Calculated properties

Ag₂MnF₆ [P4₂/mnm]; r²SCAN+U and HSE06; strongest infrared line 562 cm-1; strongest infrared line's intensity 1207 km/mol; total infrared intensity 2342 km/mol; highest polar longitudinal frequency 638 cm-1
Ba₃Mn₂RuO₉ [R3m]; r²SCAN+U and HSE06; strongest infrared line 506 cm-1; strongest infrared line's intensity 4385 km/mol; total infrared intensity 17426 km/mol; highest polar longitudinal frequency 740 cm-1
KNaSi2O5 [P21/c]; r2SCAN; strongest infrared line 961 cm-1; strongest infrared line's intensity 1089 km/mol; total infrared intensity 4951 km/mol; highest polar longitudinal frequency 1163 cm-1
Hg₂PCl₂ [C2/m]; r²SCAN+rVV10 and r²SCAN; strongest infrared line 75 cm-1; strongest infrared line's intensity 119 km/mol; total infrared intensity 685 km/mol; highest polar longitudinal frequency 361 cm-1
BaAg2ZrS4 [I222]; r²SCAN+rVV10 and r²SCAN; strongest infrared line 350 cm-1; strongest infrared line's intensity 606 km/mol; total infrared intensity 2643 km/mol; highest polar longitudinal frequency 389 cm-1
Y₃CoO₆ [Cmc2₁]; r²SCAN+U and HSE06; strongest infrared line 351 cm-1; strongest infrared line's intensity 1593 km/mol; total infrared intensity 8384 km/mol; highest polar longitudinal frequency 712 cm-1
PrBO3 [Pnma]; r2SCAN; strongest infrared line 1283 cm-1; strongest infrared line's intensity 1166 km/mol; total infrared intensity 3970 km/mol; highest polar longitudinal frequency 1403 cm-1
In₂SeS₂ [I4₁md]; r²SCAN+rVV10 and r²SCAN; strongest infrared line 244 cm-1; strongest infrared line's intensity 405 km/mol; total infrared intensity 1124 km/mol; highest polar longitudinal frequency 332 cm-1